BaRhIrAs2 (I-4m2) / DFT (r2SCAN) / volume 21.4 Å³ per atom
In3GaAs3Sb (Pm) / PET-OMat-S (machine-learned potential) / volume 29.8 Å³ per atom
CuZn2InSe4 (I-42m), neutral Cu vacancy, Cu-rich / DFT (r2SCAN) / unrelaxed formation energy 0.73 eV
YTiSi2O7 (C2), at 600 K / r2SCAN+U / frequency below which heat is carried (50%) 78 cm-1 / frequency below which heat is carried (90%) 321 cm-1
Pd-Ag-Ga compound Pd4AgGa (Cmmm) / DFT (r2SCAN) / energy of formation -0.30 eV per atom
hafnium manganese arsenide HfMn4As2 (P42/mnm) / PBEsol+DMFT / largest lasting moment of a d shell in the paramagnet 0.700 μB / largest instantaneous moment of a d shell 2.114 μB / mass enhancement of the quasiparticles 1.835
stannite Cu2HgSnSe4 (I-42m), (101) surface, outermost layer a half-occupied layer of Hg, subsurface Se / DFT (r2SCAN) / surface energy 0.38 J/m²
Ni-Pt compound Ni3Pt (P4/mmm) / DFT (r2SCAN) / colour CIELAB (L*) 86 / colour CIELAB (a*) 1 / colour CIELAB (b*) 2 / colour CIELAB (C*) 2
lanthanum oxide LaO (Fddd) / r2SCAN+rVV10 / cohesive energy 6.60 eV/atom / density 5.14 g/cm³
La-Cu-Ag compound La2CuAg3 (Fmmm) / DFT (r2SCAN) / interband ε2 (0.5 eV) 45 / interband ε2 (0.75 eV) 44 / interband ε2 (1 eV) 52 / interband ε2 (1.25 eV) 41 / interband ε2 (1.5 eV) 16 / interband ε2 (2 eV) 7.1
LiGaV4O8 (I-4) / hybrid DFT (HSE06) / calculated least direct gap 2.87 eV
radium magnesium silicide RaMgSi (P4/nmm) / DFT (r2SCAN) / permittivity at 633 nm (ε1) 13 / permittivity at 633 nm (ε2) 21
V-Co-Ga compound VCo4Ga3 (I4/mmm) / DFT (r2SCAN) / energy of formation -0.26 eV per atom
In3AlP2Sb2 (Cmm2), Sn(Sb), 1 in 8 / DFT (r2SCAN) / substitution energy 1.13 eV
LiBa2Al(CN2)4 (P212121) / DFT (r2SCAN) / bulk modulus 46 GPa
SrMoSbO6 (P-31c) / r2SCAN+U / mean on site force constant (Sr) 81 N/m / mean on site force constant (Mo) 523 N/m / mean on site force constant (Sb) 579 N/m / mean on site force constant (O) 213 N/m
Ba3ScIr2O9 (P-3m1), K substituting for Ba (site 1 of 2), 1 in 6 / HSE03 / net spin moment of the cell 7 μB / largest spin moment on one atom 1.045 μB
titanium niobium fluoride TiNbF6 (I4/mmm) / r2SCAN+U and HSE06 (remark: has imaginary modes) / electronic permittivity 2.82 / ionic permittivity 2.96 / refractive index 1.68 / birefringence 0.124 / reflectance below the gap 0.064 / electronic polarisability 12.0 Å³ per formula unit
vanadium sulfide V3S (I-42m) / DFT (r2SCAN) / unscreened plasma energy of free electrons 1.95 eV / least unscreened plasma energy over polarisations 1.70 eV / lowest plasmon 23.33 eV / plasmonic quality −ε1/ε2 at 633 nm 0.09 / sunlight absorbed by an opaque piece 36 % / daylight through a 10 nm film 14 %
hexagonal Na2CO3 / DFT (r2SCAN) (remark: elastically unstable) / density 2.44 g/cm³ [measured: Na2CO3 (C2/m): density 2.53 g/cm³ (293 to 298 K)]
Ba2CaCuFe2F14 (C2/c) / r2SCAN+U / nearest neighbours (Cu–F) 1.87 Å / nearest neighbours (Fe–F) 1.91 Å / nearest neighbours (Ca–F) 2.27 Å / nearest neighbours (Ba–F) 2.67 Å
Ba-Ni compound BaNi (R-3m) / r2SCAN+rVV10 / electrons per atom (filled shells, Ba 5p) 6.0 / band centre from the Fermi level (filled shells, Ba 5p) -14.01 eV / electrons per atom (filled shells, Ni 3d) 9.0 / band centre from the Fermi level (filled shells, Ni 3d) -1.73 eV
AlInAs2(001) (P-4m2) [zincblende (100)] covered by Sr2ZnN2(001) (I4/mmm) / r2SCAN+rVV10 with HSE06 band edges / valence offset (film less substrate) 0.822 eV / conduction offset (film less substrate) 1.04 eV
Cs3LaI6 (P42/m) / r2SCAN and r2SCAN+rVV10 / electronic permittivity 3.40 / ionic permittivity 4.64 / refractive index 1.84 / birefringence 0.009 / reflectance below the gap 0.088 / electronic polarisability 51.0 Å³ per formula unit
Ca-Cu-Ga compound CaCu2Ga5 (Immm) / DFT (r2SCAN) / calculated band gap 0.00 eV
potassium copper cobalt hydride K2CuCoH6 (P-3m1) / SevenNet-l3i5 (machine-learned potential) / elastic constant C44 8.15 GPa / Poisson's ratio (Hill average) 0.262 / longitudinal speed of sound in a polycrystal 4.072 km/s / transverse speed of sound in a polycrystal 2.312 km/s / elastic Debye temperature 326.8 K
thallium neodymium sulfide TlNdS2 (R-3m) / GW (G0W0 from r2SCAN) (remark: 4f levels left out) / calculated band gap 2.74 eV
zircon-type CeSiO4, Pr(Ce) / r2SCAN with HSE06 band edges (remark: further charges may be stable) / emission width at 300 K (electron capture at charge 0) 0.55 eV
barium sulfide Ba2S3 (I41md) / r2SCAN+rVV10 / mean electron mass 0.79 electron masses
calcium mercury phosphide Ca2HgP2 (I4/mmm) / DFT (r2SCAN) / energy of formation -0.94 eV per atom
Rb3Sr2PaTe6 (C2/m) / r2SCAN+rVV10 / electron density of states mass 23 m_e / effective density of conduction states at 300 K 2.8e+21 per cm³ / distance to the next conduction band 0.13 eV / hole mass 3.2 m_e / hole density of states mass 6.9 m_e / effective density of valence states at 300 K 4.5e+20 per cm³
magnesium mercury selenide MgHg4Se5 (I-4m2) / r2SCAN+rVV10 / mean Bader basin volume (Mg) 6.9 Å³ / mean Bader basin volume (Hg) 27.2 Å³ / mean Bader basin volume (Se) 33.6 Å³